DFT results

| crystal | space group | method | result |
|---|---|---|---|
| AgNbO3 | Pmc21 | MS2 | volume of the unit cell (Z = 4) 244.0 Å³ |
| tetragonal ordered Rb₀.₅Na₀.₅AlGe₀.₅Si₀.₅ | P4/nmm, tetragonal | r2SCAN meta-GGA | unit cell volume (12 atoms) 290.2 Å³; volume per atom 24.18 Å³ |
| hexagonal GaP | - | DFT-LDA | unit cell volume 78.82 Å³; number of formula units Z 2; volume per atom 19.70 Å³ |
| gamma-FeSi₂ | - | DFT (PBE) | unit-cell volume (Z = 4) 156.4 Å³; volume per atom 13.03 Å³ |
| hexagonal LiZr₃ | P6₃/mmc, hexagonal | PET-OMAD-S (machine-learned potential) | unit cell volume (8 atoms) 162.7 Å³ |
| rhombohedral Sb₁₀Te₃ | R3̄m, rhombohedral | PBE+D3(BJ) | unit cell volume (hexagonal axes, Z = 3) 1186 Å³ |
| trigonal Hf₂SnSe₆ | P3̄m1, trigonal | rev-vdW-DF2 | volume of the conventional unit cell (Z = 1) 228.7 Å³; volume per atom 25.41 Å³ |
| trigonal MgPb₇SSe₇ | P3m1, trigonal | PET-MAD-S 1.6 (machine-learned potential) | conventional cell volume (16 atoms) 550.0 Å³; volume per atom 34.38 Å³ |
| tetragonal YMnTe₃ | P4/nmm, tetragonal | r²SCAN+rVV10 | cell volume 2309 Å³; number of formula units Z 16 |
| orthorhombic RuRhCoAl₃ | Amm2, orthorhombic | MACE-MPA-0 (machine-learned potential) | volume of the conventional unit cell (Z = 2) 155.8 Å³ |
| K2NiF4-type Ca₂GeO₄ | I4/mmm, tetragonal | r2SCAN meta-GGA | volume of the conventional unit cell 162.8 Å³; number of atoms in the cell 14 |
| Mo2Co5Rh | Amm2 | r2SCAN meta-GGA | conventional cell volume (Z = 2) 192.6 Å³ |
| monoclinic NiGe₂Se₄ | P2/m, monoclinic | r²SCAN+rVV10 | unit cell volume 167.2 Å³; number of atoms in the cell 7 |
| B2 RuAl | - | BLYP | cell volume 28.44 Å³; number of atoms in the cell 2; volume per atom 14.22 Å³ |
| rhombohedral Sr₂NCl | R3̄m, rhombohedral | PET-OMAD-S (machine-learned potential) | cell volume (hexagonal axes) 268.1 Å³; number of atoms in the cell 12; volume per atom 22.34 Å³ |
| hexagonal Au₂Sn | P6₃/mmc, hexagonal | DFT (PBE) | unit cell volume (Z = 2) 125.9 Å³ |